First-principles data

formula & space group & case & theory & result \\
\hline
TaSiGe$_{2}$ & R$\bar{3}$m & - & PBEsol & lowest optical phonon at the zone centre (negative if imaginary) 105.8 cm⁻¹ \\
InI & Cmcm & - & PET-OMAD-S (machine-learned potential) & lowest optical phonon at the zone centre (negative if imaginary) 30.44 cm⁻¹ \\
GaBP$_{2}$ & P3m1 & +2.4% biaxial strain in the (0001) plane & PBEsol & lowest optical phonon at the zone centre (negative if imaginary) 117.8 cm⁻¹; mean lattice thermal conductivity at 300 K 40.12 W/(m K); lattice thermal conductivity across the c axis at 300 K 42.02 W/(m K); lattice thermal conductivity along the c axis at 300 K 36.33 W/(m K); mean lattice thermal conductivity at 300 K with a single isotope of each element 42.43 W/(m K) \\
zinc-blende GaSb & F-43m & -2% biaxial strain in the (001) plane & PBE & lowest optical phonon at the zone centre (negative if imaginary) 217.9 cm⁻¹ \\
hcp magnesium metal & P6$_{3}$/mmc & +1.5% biaxial strain in the (10-10) plane & PBE+rVV10L & lowest optical phonon at the zone centre (negative if imaginary) 117.1 cm⁻¹ \\
Ta$_{2}$MoC$_{3}$ & P$\bar{3}$m1 & - & PBEsol & lowest optical phonon at the zone centre (negative if imaginary) 106.6 cm⁻¹ \\
MoNbN$_{2}$ & Imm2 & - & PBEsol & lowest optical phonon at the zone centre (negative if imaginary) 224.9 cm⁻¹; electron-phonon coupling constant λ 0.489; electrons' mean free path at 300 K 6.197 nm \\
delta-titanium mononitride & - & -2.4% uniaxial strain along [110] & GFN1-xTB (tight binding) & lowest optical phonon at the zone centre (negative if imaginary) 267.1 cm⁻¹ \\
rutile-type rhodium(IV) oxide & - & - & PBEsol & lowest optical phonon at the zone centre (negative if imaginary) 148.3 cm⁻¹ \\
Hf$_{2}$TiZrN$_{4}$ & I$\bar{4}$m2 & - & PBEsol & lowest optical phonon at the zone centre (negative if imaginary) 125.5 cm⁻¹; resistivity from phonons at 300 K (in the basal plane) 16.85 μΩ cm; resistivity from phonons at 300 K (along c) 22.18 μΩ cm; electron-phonon coupling constant λ 0.803; electrons' mean free path at 300 K 4.098 nm \\
PdHf$_{2}$ & I4/mmm & - & r2SCAN & lowest optical phonon at the zone centre (negative if imaginary) 112.2 cm⁻¹ \\
AlGa$_{2}$P$_{2}$Sb & I$\bar{4}$m2 & - & LDA & lowest optical phonon at the zone centre (negative if imaginary) 64.78 cm⁻¹ \\
SrHgO2 & R-3m & - & PBEsol & lowest optical phonon at the zone centre (negative if imaginary) 94.59 cm⁻¹ \\
WVHfC$_{2}$ & R3m & - & MACE-MPA-0 (machine-learned potential) & lowest optical phonon at the zone centre (negative if imaginary) 86.18 cm⁻¹ \\
V3Co & Pm-3n & on the lattice of V3Rh & PBEsol & lowest optical phonon at the zone centre (negative if imaginary) 147.4 cm⁻¹ \\
AgRu & R$\bar{3}$m & - & MACE-MPA-0 (machine-learned potential) & lowest optical phonon at the zone centre (negative if imaginary) 89.12 cm⁻¹ \\
AlB2-type hafnium diboride & P6/mmm & at 2.5 GPa & PET-MAD-S 1.6 (machine-learned potential) & lowest optical phonon at the zone centre (negative if imaginary) 435.7 cm⁻¹ \\
HgZnSe$_{2}$ & P3m1 & - & PET-OMat-S (machine-learned potential) & lowest optical phonon at the zone centre (negative if imaginary) 33.06 cm⁻¹ \\
AlBP$_{2}$ & P$\bar{4}$m2 & - & PBEsol & lowest optical phonon at the zone centre (negative if imaginary) 178.6 cm⁻¹; mean lattice thermal conductivity at 300 K 85.57 W/(m K); lattice thermal conductivity across the c axis at 300 K 92.13 W/(m K); lattice thermal conductivity along the c axis at 300 K 72.45 W/(m K); mean lattice thermal conductivity at 300 K with a single isotope of each element 86.80 W/(m K) \\
MoTiN$_{2}$ & P$\bar{6}$m2 & - & PBEsol & lowest optical phonon at the zone centre (negative if imaginary) 246.7 cm⁻¹ \\
WMoN$_{2}$ & P$\bar{6}$m2 & - & PBEsol & lowest optical phonon at the zone centre (negative if imaginary) 119.0 cm⁻¹ \\
Al2N & I41/amd & - & PET-OMat-S (machine-learned potential) & lowest optical phonon at the zone centre (negative if imaginary) 242.4 cm⁻¹ \\
hcp titanium & - & +1.6% biaxial strain in the (0001) plane, other dimensions held & r2SCAN & lowest optical phonon at the zone centre (negative if imaginary) 150.0 cm⁻¹ \\
W$_{2}$CSi & P$\bar{6}$m2 & - & r2SCAN & lowest optical phonon at the zone centre (negative if imaginary) 145.8 cm⁻¹; resistivity from phonons at 300 K (in the basal plane) 29.16 μΩ cm; resistivity from phonons at 300 K (along c) 12.15 μΩ cm; electron-phonon coupling constant λ 0.328; electrons' mean free path at 300 K 8.368 nm \\